Simulation summary

At the r²SCAN+rVV10 level, C$_{12}$H$_{13}$NO$_3$ [P2$_1$] shows a shortest H–N bond length of 1.02 Å, a shortest C–H bond length of 1.08 Å, a shortest C–O bond length of 1.21 Å and a NN C–C separation of 1.39 Å. According to DFT (r2SCAN), F$_2$IK [P6$_3$/mmc] (remark: without LO-TO splitting) has an ω$_{max}$(Γ) of 468 cm⁻¹. At the TASK level, tetragonal O$_3$PbTi [P4mm] shows a theoretical direct band gap of 3.639 eV. According to r²SCAN+U+rVV10, C$_2$H$_{18}$CoN$_2$O$_{12}$S$_2$ [P$\bar{1}$] has a hole effective mass along the c axis of 7.9 m_0.